Calculated properties

compound, symmetry, functional, result
tantalum tungsten telluride (Ta₂WTe₆), No. 12, r²SCAN+D3(BJ), unit cell volume 474.5 Å³; number of formula units Z 2
ThRh intermetallic, No. 63, LAK, conventional cell volume 195.8 Å³; number of formula units Z 4
TaMoW₂ intermetallic, No. 47, r2SCAN, unit cell volume 65.25 Å³; number of atoms in the cell 4
Sn4RuP4, P1, SG4, unit-cell volume (Z = 1) 193.4 Å³; volume per atom 21.48 Å³
Zn₂CdSb₂P₄, No. 111, SevenNet-0 (machine-learned potential), unit cell volume (Z = 1) 219.1 Å³
RhNi₂Zn₃ intermetallic, No. 123, PBEsol, volume of the unit cell 72.22 Å³; number of atoms in the cell 6; volume per atom 12.04 Å³
Te₃I₄Br₄, No. 12, optB86b-vdW, conventional cell volume (22 atoms) 834.7 Å³
Ca2Ag2SeTeF2, P4mm, PBE0, unit cell volume (Z = 1) 158.1 Å³
Ba(OH)F·2H2O, P4/nmm, r²SCAN+rVV10, cell volume V (Z = 2) 207.0 Å³
lithium iron germanide (LiFe₆Ge₄), No. 166, r2SCAN, "volume of the unit cell (hexagonal axes, Z = 3) 433.6 Å³; volume per atom 13.14 Å³"
lutetium telluride (Lu₂Te₃), No. 11, PET-MAD-S 1.6 (machine-learned potential), cell volume V 333.8 Å³; number of formula units Z 2
NaTaSeS, No. 187, PET-OMAD-S+D3(BJ) (machine-learned potential), cell volume 141.8 Å³; number of atoms in the cell 8
Rh7Pt2, P-31m, r2SCAN, cell volume V 127.1 Å³; number of atoms in the cell 9
GdRh4C, P6/mmm, PBE+U, unit cell volume 182.9 Å³; number of atoms in the cell 12
Mg2Ag3Al2, C2/m, r2SCAN, unit cell volume (14 atoms) 244.0 Å³
Y₅Sb₄S, No. 87, r²SCAN+rVV10, volume of the unit cell 557.0 Å³; number of atoms in the cell 20